Simulation summary

Crystal & Space group & Theory & Remark & Energy above the lowest-energy combination of other phases [meV per atom] \\
\hline
K$_{4}$CuSb$_{3}$ (potassium copper antimonide) & I2$_{1}$2$_{1}$2$_{1}$, No. 24 & r2SCAN meta-GGA & with spin-orbit coupling & 61 \\